First-principles data

[rigid-ion Morse (force field)] GeSiO₄ (space group P2₁/c): unit cell volume = 106.5 Å³, number of formula units Z = 2, volume per atom = 8.876 Å³
[HSE] Ta3W (space group Immm): cell volume (Z = 2) = 139.7 Å³, volume per atom = 17.47 Å³